Crystal  Symmetry  Method  Band gap by PBE0 [eV]
Ca2H(BH4)3  Pm  PBE0  5.52
alpha-lanthanum metaborate  -  PBE0  8.17
CsLaS2  P6_3/mmc  PBE0  4.11